First-principles data

Ag2Mg3Ba [P6/mmm] was studied in r2SCAN, where its NN Mg–Ag separation equals 2.90 Å and its NN Ba–Ag separation equals 3.45 Å.
Within r²SCAN+rVV10, Tb(HSeO3)(SeO3)·2H2O [P2_12_12_1] is found to have a NN H–O separation of 0.97 Å, a NN Se–O separation of 1.68 Å and a NN Tb–O separation of 2.28 Å.
NaZnP [P4/nmm] was studied in r2SCAN, where its NN Zn–P separation equals 2.48 Å and its NN Na–P separation equals 2.97 Å.
Within r²SCAN+rVV10, CsMg(NH)(NH2) [Pnma] is found to have a NN N–H separation of 1.02 Å, a NN Mg–N separation of 2.09 Å and a NN Cs–N separation of 3.19 Å.
Within r2SCAN, ZnLiKO2 [C2/m] is found to have a NN Li–O separation of 1.91 Å, a NN Zn–O separation of 1.96 Å and a NN K–O separation of 2.82 Å.
Within r²SCAN+rVV10, C10H16BrN2O2S4Sb [P-1] is found to have a NN H–C separation of 1.09 Å, a NN N–C separation of 1.32 Å, a NN C–O separation of 1.42 Å, a NN C–S separation of 1.70 Å, a NN Sb–S separation of 2.49 Å and a NN H–Br separation of 2.82 Å.
Within r2SCAN, OsErB2 [Pnma] is found to have a smallest boron–boron separation d_min of 1.77 Å, a NN Os–B separation of 2.23 Å and a NN Er–B separation of 2.58 Å.
Within r²SCAN+rVV10, SnRb2Br2Cl2 [I4/mmm] is found to have a NN Sn–Cl separation of 2.73 Å, a NN Sn–Br separation of 2.93 Å and a NN Rb–Br separation of 3.35 Å.
Within r2SCAN, Ni2HfSi3 [I4/mmm] is found to have a NN Ni–Si separation of 2.21 Å and a NN Hf–Si separation of 2.86 Å.
NbSrF6 [R-3m] was studied in r2SCAN, where its NN Nb–F separation equals 1.98 Å and its NN Sr–F separation equals 2.41 Å.
Within r2SCAN, GaFeY2 [P4/mmm] is found to have a NN Y–Fe separation of 3.03 Å and a NN Y–Ga separation of 3.09 Å.
Within r2SCAN, Ga3PtBa4 [Pmm2] is found to have a NN Pt–Ga separation of 2.51 Å, a smallest gallium–gallium separation d_min of 2.56 Å, a NN Ba–Pt separation of 3.35 Å and a NN Ba–Ga separation of 3.39 Å.
CrSrBa2N4 [Pmmn] was studied in r2SCAN, where its NN Cr–N separation equals 1.73 Å, its NN Sr–N separation equals 2.43 Å and its NN Ba–N separation equals 2.76 Å.
Within r2SCAN, Ga3Zn4AgLa2 [P-4m2] is found to have a NN Zn–Ga separation of 2.47 Å, a NN Ag–Zn separation of 2.59 Å and a NN La–Ga separation of 3.28 Å.
Within r2SCAN, MnMo3Nb6 [P2_1/m] is found to have a NN Nb–Mo separation of 2.74 Å, a smallest niobium–niobium separation d_min of 2.76 Å and a NN Nb–Mn separation of 2.77 Å.
InVNb2 [P4/mmm] was studied in r2SCAN, where its NN Nb–V separation equals 2.72 Å and its NN Nb–In separation equals 2.98 Å.